[r²SCAN] La2IrPd3Sn4 (P-4m2): volume = 22.5 Å^3/atom
[PBEsol] CaOsRuO6 (P312) (remark: doubtful): lowest ω_opt(Γ) (< 0 if imaginary) = 153.8 1/cm